Computed values

Crystal & Space group & Theory & Result \\
\hline
Hf₂TcRu & Fm3̄m & DFT-r2SCAN & cell volume (Z = 4) 271.2 Å³; volume per atom 16.95 Å³ \\
In₅AlN₄AsP & Cm & DFT (LDA) & cell volume 414.9 Å³; number of atoms in the cell 24 \\
Pt2CoCu9 & P4/mmm & DFT-PBEsol & cell volume 144.3 Å³; number of formula units Z 1; volume per atom 12.02 Å³ \\
Rb₃Nb₂AsSe₁₁ & Cc & DFT-HSE06 & cell volume (68 atoms) 2101 Å³ \\